compound & case & method & strain normal to the (11-20) plane [%] \\
\hline
corundum-type indium sesquioxide & -0.75% biaxial strain parallel to (11-20) & r2SCAN meta-GGA & 0.692 \\